Computed values

formula, symmetry, functional, remark, magnetic moment [μB per formula unit]
Fe15Pd44C, P4/m, DFT-r2SCAN, -, 66.20
HgBr2, Pbcn, r²SCAN+rVV10, -, 0.00
Fe1 Ga2 O12 P3, C2, r²SCAN+U, -, 0.00
Ba2 Hg2 La1 Zn1, P4/mmm, DFT-r2SCAN, -, 0.00
Co7 W1, P-6m2, DFT-r2SCAN, -, 8.78
Cs1 Na1 S3 U1, Cmcm, r²SCAN+rVV10, -, 0.00
N2 O10 Se3 Zr8, R-3m, r²SCAN+rVV10, -, 0.00
Cs3U3SnS8, R-3m, r²SCAN+rVV10, -, 7.00
Ag1 F5 Ti1, Immm, DFT-r2SCAN, -, 0.00
C1 Co1 Mn1 Te1, Pmn21, DFT-r2SCAN, another spin order may be lower, 2.51
NiCrO4, C2/m, PBE+D3(BJ), -, 2.00
C1 Pd2 V2, R-3m, DFT-r2SCAN, -, 0.35
Pd7 Te3, C2/m, DFT-r2SCAN, -, 0.00
F6 K1 Mn1 Tl2, P-1, DFT-r2SCAN, another spin order may be lower, 4.0
Hf1 Rb1 Te3, P63/mmc, DFT-r2SCAN, -, 0.00
allochalcoselite (PbCu6O2(SeO3)2Cl5), -, r²SCAN+rVV10, -, 0.00
SmIr2Sn2, I4/mmm, PBEsol+SOC, another spin order may be lower, 5.79
Be2 Ge2 O7 Sr1, Pmn21, DFT-r2SCAN, -, 0.00
Eu1 F1 Si1, R-3m, DFT-r2SCAN, the magnetic order is undecided, 0.00
MoSI, F-43m, HSEsol, -, 0.00
Ag1 Al1 S4 Sn1, I-4, DFT-r2SCAN, -, 0.00
Ti3Cr3C2N4, P3m1, revPBE, doubtful; another spin order may be lower, 5.70
Au9 Nb2 V1, P-3m1, r²SCAN+D3(BJ)-ATM, another spin order may be lower, 8.70
Ce1 Cs1 S2, R-3m, rMS-RPBEl, -, 1.00
Co5Al, Cmmm, DFT-r2SCAN, -, 8.9
Cu1 F3 Hf15 O45 Sr16, P1, DFT-r2SCAN, -, 0.00
PrOBr, P4/nmm, r²SCAN+rVV10, 4f moments left out, 0.00
Cu1 Hg3 Pd5, C2/m, DFT-r2SCAN, -, 0.00
Al1 O1, P63/mmc, DFT-r2SCAN, -, 0.00
Hg1 I6 In2 U1, P1, r²SCAN+U, -, 0.00
O7 Pr6 Se2, P31m, DFT-r2SCAN, 4f moments left out, 0.00
Co1 P2 U1, I4/mmm, HISS, another spin order may be lower, 3.35